r²SCAN+rVV10 with independent particles and HSE06's gap, where absorption reaches 1 per μm run on MgBe2Ta2N4 (R-3m) (remark: by direct transitions alone, 0.35 eV above the indirect gap) finished: absorption onset (α = 1 μm⁻¹) = 1.37 eV
r²SCAN with independent particles and HSE06's gap, where absorption reaches 1 per μm run on BeF4In2 (#62) (remark: by direct transitions alone, 0.32 eV above the indirect gap) finished: absorption onset (α = 1 μm⁻¹) = 3.39 eV
r²SCAN with independent particles and HSE06's gap, where absorption reaches 1 per μm run on Li3NbS4 (#121) (remark: by direct transitions alone, 0.19 eV above the indirect gap) finished: absorption onset (α = 1 μm⁻¹) = 3.59 eV
r²SCAN+rVV10 with independent particles and HSE06's gap, where absorption reaches 1 per μm run on cotunnite-type SrCl2 (Pnma), gap: HSE06, wavelength: 589, thickness: 500 finished: absorption onset (α = 1 μm⁻¹) = 7.12 eV
r²SCAN+D4 with independent particles and r²SCAN+D4's gap, where absorption reaches 1 per μm run on 1T'''-MoS2 finished: absorption onset (α = 1 μm⁻¹) = 0.68 eV
r²SCAN with independent particles and r²SCAN's gap, where absorption reaches 1 per μm run on chalcopyrite CdP2Sn finished: absorption onset (α = 1 μm⁻¹) = 0.94 eV
r²SCAN+rVV10 with independent particles and HSE06's gap, where absorption reaches 1 per μm run on N2NaTa (#166) (remark: by direct transitions alone, 0.69 eV above the indirect gap) finished: absorption onset (α = 1 μm⁻¹) = 2.93 eV
r²SCAN+rVV10 with independent particles and HSE06's gap, where absorption reaches 1 per μm run on Ba2ZrS4 (I4/mmm) (remark: by direct transitions alone, 0.31 eV above the indirect gap) finished: absorption onset (α = 1 μm⁻¹) = 1.67 eV
r²SCAN with independent particles and HSE06's gap, where absorption reaches 1 per μm run on NaMg4GaP4 (C2/m), gap: HSE06, wavelength: 589, thickness: 500 (remark: 0.89 eV above the gap) finished: absorption onset (α = 1 μm⁻¹) = 2.40 eV
r²SCAN+rVV10 with independent particles and r²SCAN+rVV10's gap, where absorption reaches 1 per μm run on Li2SiTe3 (#36) (remark: by direct transitions alone, 0.37 eV above the indirect gap) finished: absorption onset (α = 1 μm⁻¹) = 1.94 eV
r²SCAN with independent particles and r²SCAN's gap, where absorption reaches 1 per μm run on BiCa2H2Na (#63) (remark: by direct transitions alone, 0.18 eV above the indirect gap) finished: absorption onset (α = 1 μm⁻¹) = 1.93 eV
r²SCAN with independent particles and vdW-DF-cx's gap, where absorption reaches 1 per μm run on AlGa3Se4 (#156) finished: absorption onset (α = 1 μm⁻¹) = 1.77 eV
r²SCAN with independent particles and r²SCAN's gap, where absorption reaches 1 per μm run on Na2NiSe2 (Cmc21), gap: own, wavelength: 589, thickness: 500 (remark: by direct transitions alone, 0.42 eV above the indirect gap) finished: absorption onset (α = 1 μm⁻¹) = 1.11 eV
r²SCAN with independent particles and HSE06's gap, where absorption reaches 1 per μm run on Cs2N12Sr (#63) finished: absorption onset (α = 1 μm⁻¹) = 5.33 eV
r²SCAN with independent particles and HSE06's gap, where absorption reaches 1 per μm run on LuO3Y (#8), gap: HSE06, wavelength: 589, thickness: 500 (remark: by direct transitions alone, 0.32 eV above the indirect gap) finished: absorption onset (α = 1 μm⁻¹) = 5.82 eV
r²SCAN with independent particles and G0W0's gap, where absorption reaches 1 per μm run on In3PO4 (P1) (remark: by direct transitions alone, 0.47 eV above the indirect gap) finished: absorption onset (α = 1 μm⁻¹) = 1.72 eV